Calculations on VTa3Nb2C6 (space group P3m1) with AM05 yield a DOS near EF (about ±0.4 eV) of 0.366 states/eV per atom.